Computed values

Calculations on orthorhombic Sc₂NiB₆ in Cmmm, No. 65 with DFT-PBE yield a magnetic moment per formula unit of 0.00 μB.
With rVV10, we obtain for orthorhombic InCr₃O₄Cl₄ in Pmm2, No. 25 (remark: another spin order may be lower) a magnetic moment of 9.0 μB/formula unit.
With DFT-r2SCAN, we obtain for monoclinic Rb₃AgMnO₄ in C2/c, No. 15 a magnetic moment of 0.00 μB/formula unit.
With PBEsol+SOC, we obtain for trigonal BaMnPtO₆ in P312, No. 149 (remark: other calculations of this phase find no net moment) a net magnetic moment of 1.14 μB per formula unit.
Calculations on monoclinic CoSbSe in P2₁/c, No. 14 with r²SCAN+rVV10 yield a net moment of 0.00 μB/formula unit.
Calculations on orthorhombic K₂Ba₃Se₃S₃ in Pmm2, No. 25 with r²SCAN+rVV10 yield a magnetic moment of 0.00 μB/formula unit.
Calculations on tetragonal PdPt₃ in I4/mmm, No. 139 with DFT-r2SCAN yield a total spin moment per formula unit of 1.4 μB.
Calculations on Ba2TeO5 in C2/c with r²SCAN+rVV10 yield a magnetic moment of 0.00 μB/formula unit.